Calculated properties

* YPd2Pt3 (P6/mmm): r2SCAN interband ε2 (0.5 eV) 75, interband ε2 (0.75 eV) 40, interband ε2 (1 eV) 42, interband ε2 (1.25 eV) 37, interband ε2 (1.5 eV) 33, interband ε2 (2 eV) 20
* orthorhombic LaMg4Ag2 (#65): r2SCAN interband ε2 (0.5 eV) 87, interband ε2 (0.75 eV) 43, interband ε2 (1 eV) 22, interband ε2 (1.25 eV) 24, interband ε2 (1.5 eV) 20, interband ε2 (2 eV) 12
* hP16-WB3: r2SCAN interband ε2 (0.5 eV) 12, interband ε2 (0.75 eV) 5.9, interband ε2 (1 eV) 16, interband ε2 (1.25 eV) 20, interband ε2 (1.5 eV) 24, interband ε2 (2 eV) 19
* cubic PtAsS (#198): r2SCAN interband ε2 (3 eV) 13, interband ε2 (5 eV) 11
* tetragonal Ca2YZn3 (#123): r2SCAN interband ε2 (3 eV) 9.1, interband ε2 (5 eV) 4.4
* Ac2AgO4 (I4/mmm): r2SCAN interband ε2 (0.5 eV) 0.00, interband ε2 (0.75 eV) 0.29, interband ε2 (1 eV) 0.18, interband ε2 (1.25 eV) 0.31, interband ε2 (1.5 eV) 0.66, interband ε2 (2 eV) 0.51
* tetragonal FePdAl2 (#123): r2SCAN interband ε2 (3 eV) 9.4, interband ε2 (5 eV) 9.9
* Ca3Pt6SiB2 (R-3m): r2SCAN interband ε2 (0.5 eV) 83, interband ε2 (0.75 eV) 43, interband ε2 (1 eV) 32, interband ε2 (1.25 eV) 28, interband ε2 (1.5 eV) 20, interband ε2 (2 eV) 13
* rhombohedral Ba2Mg3In (#166): r2SCAN interband ε2 (0.5 eV) 81, interband ε2 (0.75 eV) 66, interband ε2 (1 eV) 32, interband ε2 (1.25 eV) 18, interband ε2 (1.5 eV) 15, interband ε2 (2 eV) 13
* orthorhombic TaNbIrPd (#47): r2SCAN interband ε2 (0.5 eV) 42, interband ε2 (0.75 eV) 31, interband ε2 (1 eV) 26, interband ε2 (1.25 eV) 26, interband ε2 (1.5 eV) 27, interband ε2 (2 eV) 36
* BaAlV2O8 (P-3m1): r2SCAN interband ε2 (0.5 eV) 7.3, interband ε2 (0.75 eV) 2.5, interband ε2 (1 eV) 0.50, interband ε2 (1.25 eV) 0.14, interband ε2 (1.5 eV) 0.15, interband ε2 (2 eV) 0.08
* WNi9Al2 (P4/mmm): r2SCAN interband ε2 (0.5 eV) 42, interband ε2 (0.75 eV) 51, interband ε2 (1 eV) 56, interband ε2 (1.25 eV) 69, interband ε2 (1.5 eV) 50, interband ε2 (2 eV) 32
* hexagonal Ba2Pt3Zn6 (#189): r2SCAN interband ε2 (0.5 eV) 63, interband ε2 (0.75 eV) 42, interband ε2 (1 eV) 27, interband ε2 (1.25 eV) 28, interband ε2 (1.5 eV) 28, interband ε2 (2 eV) 15
* hexagonal La3Rh2IrSn3 (#189): r2SCAN interband ε2 (3 eV) 15, interband ε2 (5 eV) 12
* tetragonal LaPd2BiSb (#129): r2SCAN interband ε2 (0.5 eV) 65, interband ε2 (0.75 eV) 36, interband ε2 (1 eV) 26, interband ε2 (1.25 eV) 20, interband ε2 (1.5 eV) 15, interband ε2 (2 eV) 14
* hexagonal CaCuGe (#187): r2SCAN interband ε2 (0.5 eV) 10, interband ε2 (0.75 eV) 20, interband ε2 (1 eV) 12, interband ε2 (1.25 eV) 1.9, interband ε2 (1.5 eV) 1.1, interband ε2 (2 eV) 12